DFT results

Q: What does PBE give for ZnGa2Te4 (zinc gallium telluride) (Ama2)?
A: The volume of the conventional unit cell (Z = 4) is 883.8 Å³.

Q: What does r2SCAN give for CsRuAs2O8 (C2/m)?
A: The volume of the conventional unit cell (Z = 2) is 397.0 Å³ and the volume per atom is 16.54 Å³.

Q: What does PBEsol give for MoCa2N3 (P-1)?
A: The volume of the conventional unit cell (Z = 2) is 176.9 Å³ and the volume per atom is 14.74 Å³.

Q: What does revTPSS give for Pb3P4 (P-43m)?
A: The volume of the conventional unit cell (Z = 1) is 189.7 Å³.

Task: estimate the HISS result for Au2RhSc (P4/mmm).
Answer: volume of the conventional unit cell (Z = 1) 65.71 Å³

Task: estimate the r2SCAN+rVV10 result for ZnKSb2 (P4/nmm).
Answer: volume of the conventional unit cell (Z = 2) 232.9 Å³

Q: What does r2SCAN give for AgSF6 (Fm-3m)?
A: The volume of the conventional unit cell is 545.0 Å³, the number of formula units Z is 4 and the volume per atom is 17.03 Å³.

Task: estimate the r2SCAN result for Mo2WZrN4 (P2/m).
Answer: volume of the conventional unit cell 84.44 Å³ and number of atoms in the cell 8

Task: estimate the r2SCAN result for SnZnCu2Se3S (Cm).
Answer: volume of the conventional unit cell (Z = 2) 355.6 Å³

Task: estimate the LDA result for BaS2 (I4/mcm).
Answer: volume of the conventional unit cell (Z = 4) 310.5 Å³ and volume per atom 25.88 Å³

Task: estimate the PW91 result for Te2MoO9 (Cmmm).
Answer: volume of the conventional unit cell 358.9 Å³ and number of formula units Z 2

Q: What does PBEsol give for HfSnK2Te3Se (Pm)?
A: The volume of the conventional unit cell is 254.9 Å³, the number of atoms in the cell is 8 and the volume per atom is 31.86 Å³.

Q: What does PET-OMat-S (machine-learned potential) give for NiPd2Ge4 (R-3m)?
A: The volume of the conventional unit cell (hexagonal axes, 21 atoms) is 356.4 Å³.

Q: What does PBEsol give for ZnAl3Ca (I4mm)?
A: The volume of the conventional unit cell (10 atoms) is 194.1 Å³.

Q: What does PET-OMAD-S (machine-learned potential) give for In2ZnPt (P63/mmc)?
A: The volume of the conventional unit cell (8 atoms) is 151.6 Å³ and the volume per atom is 18.95 Å³.

Q: What does r2SCAN+U give for CrCa2O4 (C2)?
A: The volume of the conventional unit cell (112 atoms) is 1310 Å³.